First-principles data

derived from HSE06, and from the study of a defect (r2SCAN, against HSE06's band edges, with one trapped carrier's self-interaction removed) run on triclinic Fr2PbO2 (P-1), F_O finished: formation energy of the ionized donor at the CBM = 1.59 eV